Task: estimate the HSE06 result for Ra3CoTa2O9 (P-3m1).
Answer: highest Co on-site moment magnitude within atom-centered spheres 2.69 Bohr magnetons

Task: estimate the PET-OMat-S (machine-learned potential) result for Y4Co2In3Ga (Cm).
Answer: Debye temperature from elastic constants 226.9 K

Q: What does HSE06 give for Li8Ta7WO24 (P1)?
A: The calculated band-gap energy is 1.56 eV.

Task: estimate the r2SCAN result for Sc4IrCuAuIn (P2/m).
Answer: calculated band-gap energy 0.00 eV

Q: What does PET-MAD-S 1.6 (machine-learned potential) give for ZrTa2W8 (C2/m)?
A: The lowest optical-branch frequency at the BZ center (negative for an imaginary mode) is 95.91 cm^-1.

Task: estimate the r2SCAN+rVV10 result for D022 TaPt3 (I4/mmm).
Answer: E_f -0.76 eV per atom

Experiment gives MgTiO3 (R-3) a thermal conductivity of 7.53 W/(m K) (commercial dielectric ceramic grade) and a thermal conductivity of 6.7 W/(m K) (ceramic, 298 K, 1.7% porosity).
Q: What does r2SCAN give for geikielite (MgTiO3) (at T = 300 K)?
A: The κ_lat (a axis) is 12 W m⁻¹ K⁻¹, the κL,b is 12 W m⁻¹ K⁻¹ and the c-axis lattice thermal conductivity is 11 W m⁻¹ K⁻¹.

Q: What does r2SCAN give for OsSb2O6 (P-1)?
A: The theoretical density is 7.74 g/cm³, the decomposition energy (negative if stable) is 25 meV atom⁻¹ and the cohesive energy per atom is 4.69 eV per atom.

Task: estimate the r2SCAN result for Np2O4F (R-3m).
Answer: size of the spin moment per neptunium atom with spin-orbit interaction included 2.15 Bohr magnetons and total ms (with SOC) 4.74 μB per formula unit

Task: estimate the r2SCAN result for Na2BrI (P4/mmm).
Answer: E_f -1.73 eV per atom

Q: What does r2SCAN0 give for Ca16RuSi7O32 (Cm)?
A: The total magnetic moment per atom is 0.00 μB per atom.

Q: What does r2SCAN with HSE06 band edges give for a Zn vacancy defect in Mg2HgZnS4 (I-42m) (remark: further charges may be stable)?
A: The (+2/0) transition level above the valence band is 0.85 eV, the (+2/0) transition level below the conduction band is 1.94 eV, the (0/-1) acceptor level above the valence band is 1.40 eV, the (0/-1) acceptor level below the conduction band is 1.39 eV, the (-1/-2) double acceptor level above the valence band is 1.46 eV and the (-1/-2) double acceptor level below the conduction band is 1.33 eV.

Q: What does r2SCAN's bands fitted to HSE06's (with spin-orbit coupling) give for Cu2HgSiTe3S (Cm)?
A: The SOC-included HSE06 gap of the input bands is 0.80 eV.

Q: What does r2SCAN+D3(BJ) give for AgTe2O5 (C2/c) (under biaxial strain of -1.6% in the (001) plane)?
A: The longest O–X distance (X = first-shell neighbor) is 2.135 Å and the out-of-plane strain normal to (001) is 1.824 %.

Task: estimate the HSE06 result for Sr3Ge2B6O16 (P-1).
Answer: calculated band-gap energy 6.61 eV

Q: What does PET-OMat-S (machine-learned potential) give for Nb4Ru5Al (P4/mmm)?
A: The lowest optical-branch frequency at the BZ center (negative for an imaginary mode) is -30.67 cm^-1.

Task: estimate the r2SCAN result for YAu2 (I4/mmm).
Answer: optical absorption per unit volume of a small spherical particle in water between 400 and 700 nm 18 μm²/μm³ and optical absorption per unit volume of a small spherical particle in water between 700 and 1350 nm 5.9 μm²/μm³

Task: estimate the r2SCAN result for BaPdAuGaSn (P4/nmm).
Answer: DOS(EF) 0.52 per eV per atom

Q: What does PET-OMAD-S (machine-learned potential) give for InAlBi2 (I-42d)?
A: The E_f is 0.08 eV per atom.

Q: What does r2SCAN with HSE06 band edges give for TaB on AlN(0001) (remark: this method failed its lab check)?
A: The n-SBH is 2.57 eV and the p-SBH is 3.04 eV.

Q: What does PBEsol give for K2MgCl2I2 (I4/mmm) (P = 0.5 GPa)?
A: The optical transition energy (median) is 7.824 eV.

Task: estimate the r2SCAN result for Mg2Zr3NiIr2Al (Amm2).
Answer: ħω_p 3.33 eV, vF,rms 3.38 ×10⁵ m/s, ρ0 × λ 16.7 ×10⁻¹⁶ Ω m², ωp,min 2.23 eV, largest intraband plasma frequency 4.45 eV and electrical resistivity times electron mean free path (ρ·λ) for transport along the best axis 10.6 ×10⁻¹⁶ Ω m²

Task: estimate the r2SCAN result for VMo4Si3 (I4/mcm).
Answer: G-modulus 134 GPa, Young's modulus of elasticity 340 GPa, negative ratio of transverse to axial strain 0.27, theoretical density 7.76 g/cm³, bulk modulus 250 GPa and Ranganathan–Ostoja-Starzewski anisotropy index 0.03

Q: What does r2SCAN+rVV10 give for La6Sn2Te3Se (C2/m)?
A: The N(EF) with SOC is 0.37 per eV per atom.